Computed values

Calculations on GaPHI [P3m1, no. 156] with r2SCAN+rVV10 with independent particles and HSE06's gap yield a polarization anisotropy of the absorption onset of 1.84 eV, an electronic contribution to the relative permittivity at the independent-particle level of 5.79, a theoretical maximum solar cell efficiency for a film 500 nm thick of 18.0 % and an α(589 nm) of 0.70 per μm.